[r²SCAN] Zr₄BN₃ (Pm-3m), Cu as a dilute alloying solute (remark: it replaces B; with a chemical potential of -1.42 eV for the replaced atom): heat of solution from its element = 1.49 eV
[GGA-PBEsol] Pd2Ga (I4/mcm): bulk modulus = 166 GPa